Compound; Symmetry; Case; Functional; Remark; Result
Cu(AsF6)2; P-1; -; r2SCAN+rVV10; -; volume per atom 12 Å³/atom
cubic calcium yttrium oxide (CaY₂O₄); #227; 600 K; r2SCAN; -; "κ_lat 7.7 W/m·K; isotopically pure κph 7.7 W/m·K; phonon thermal conductivity for a grain size of 100 nm 4.6 W/m·K; lattice thermal diffusivity 3.1 mm²/s; heat capacity at constant volume (Cv) 2.49 MJ/(m³ K); anharmonic linewidth/frequency (heat-capacity-weighted, %) 3.0"
Sr3TiSiO7; I4mm; -; HSE06; -; "ρ 5.208 g/cm³; average nearest-neighbor distance ⟨dNN⟩ 2.030 Å; length of lattice vector a 3.811 Å; c lattice constant 19.79 Å; average distance from the Si site to its 6 nearest neighbors 1.853 Å"
monoclinic NbSeI₃; #15; -; r2SCAN+rVV10; -; "elastic stiffness C11 31.5 GPa; elastic stiffness C12 7.2 GPa; elastic stiffness C13 9.2 GPa; elastic stiffness C22 23.5 GPa; elastic stiffness C23 13.2 GPa; elastic stiffness C33 66.2 GPa"
monoclinic strontium calcium cobalt nitride (SrCaCoN₂); #12; (20-1) surface plane; r2SCAN; -; surface energy γ 0.7 J/m^2
Ta2RuAu; Fm-3m; -; r2SCAN; -; E_f 0.1 eV per atom
monoclinic SrGa₂Ge₂O₈; #14; Sr vacancy (V(Sr)); r2SCAN with HSE06 band edges; further charges may be stable; "zero-phonon transition energy for electron capture by the q = -1 defect 2.85 eV; dFC (electron capture, initial charge state -1) 1.19 eV; mean phonon energy of the q → q − 1 electron-capture transition with q = -1 62 meV; lower bound on the electron–phonon coupling strength (Huang–Rhys S) for electron capture at defect charge -1 19.3; classical ΔEb for nonradiative electron capture at charge -1 0.58 eV; PL band maximum ħω_max for radiative capture of a CBM electron in charge state -1 1.66 eV"
tetragonal barium bismuth oxide (Ba₅Bi₃O); #140; -; r2SCAN+rVV10; -; "rms vibrational amplitude of barium along a single axis at T = 0 K 0.044 Å; rms vibrational amplitude of bismuth along a single axis at T = 0 K 0.038 Å; rms vibrational amplitude of oxygen along a single axis at T = 0 K 0.065 Å"
trigonal strontium tantalum gallium silicate (Sr₃Ga₃TaSi₂O₁₄); #150; -; r2SCAN; -; r2SCAN Eg w/o SOC 4.70 eV
monoclinic platinum telluride (Pt₂Te); #12; Pd incorporated on the Pt sublattice (Pd(Pt)) (8-fold site), 1/24 substitution; r2SCAN; -; density of states N(E) averaged over approximately EF ± 0.4 eV 0.428 states/eV per atom
monoclinic magnesium cadmium sulfide (MgCd₃S₄); #12; constrained to the MgCd₃Se₄ lattice; PBEsol; without LO-TO splitting; highest phonon wavenumber at q = 0 (without LO–TO splitting) 250 cm-1
tetragonal intermetallic YMn₂Co₂; #139; +0.5% (110) biaxial strain; MACE-MPA-0 (machine-learned potential); -; volume per atom 16 Å³/atom
cubic intermetallic Ta₂CrFe; #225; -; PBEsol+DMFT; -; "maximum dynamically screened moment of a d shell in the paramagnetic state 0.257 Bohr magnetons; largest equal-time local magnetic moment of any d shell 1.770 Bohr magnetons; quasiparticle mass enhancement 1/Z 1.286"
cubic intermetallic ScMgPdAg; #216; -; r2SCAN; -; "mean Bader basin volume V_Bader of Sc 11.2 Å³; mean Bader basin volume V_Bader of Mg 6.1 Å³; mean Bader basin volume V_Bader of Pd 28.1 Å³; mean Bader basin volume V_Bader of Ag 26.1 Å³"
trigonal silver nickel neptunium oxide (AgNiNpO₆); #163; -; r2SCAN+U; -; "first-neighbor distance r(Ni–O) 2.00 Å; first-neighbor distance r(Np–O) 2.01 Å; first-neighbor distance r(Ag–O) 2.22 Å"
In5AlN4Sb2; Pmm2; -; PET-OMat-S (machine-learned potential); -; E_f 0.1 eV per atom
orthorhombic lanthanum rhodium selenide (La₄RhSe₃); #65; -; r2SCAN+rVV10; -; "optical absorption per unit volume of a small spherical particle in water between 400 and 700 nm 14 μm²/μm³; optical absorption per unit volume of a small spherical particle in water between 700 and 1350 nm 12 μm²/μm³"
hexagonal cadmium manganese oxide (Cd₂MnO₃); #186; -; HSE06; not the ground state; E_f -1.3 eV per atom
monoclinic strontium fluoride (SrF₃); #11; -; r2SCAN; -; "density of states effective mass for electrons 11 mₑ; effective density of states at the conduction band edge at 300 K 9.1e+20 cm⁻³; separation between the lowest conduction band and the next one of the same spin 0.00 eV; valence-band hole effective mass 7.1 mₑ; m*_DOS,h 5.8 mₑ; NV (300 K) 3.5e+20 cm⁻³"
gray antimony (Sb); -; -; LDA; -; lowest q = 0 optical phonon frequency ν_opt (minus sign if imaginary) 101.8 cm-1
film of Ti₂Cu₃ on InAlAs₂ (110); -; -; r2SCAN with HSE06 band edges; this method failed its lab check; "Schottky barrier Φn 0.16 eV; Schottky barrier Φp 1.20 eV"
orthorhombic intermetallic VCo₂Ni₅; #42; -; r2SCAN; -; volume per atom 11 Å³/atom
cubic intermetallic MnRuPdAl; #216; -; r2SCAN+SOC; not the ground state; total magnetic moment per atom 1.0 μ_B/atom
Rb2W3O9(TeO3); P31c; neutral O vacancy, site 6c at 0.13 0.26 0.88, O-rich; r2SCAN; -; E_form 3.2 eV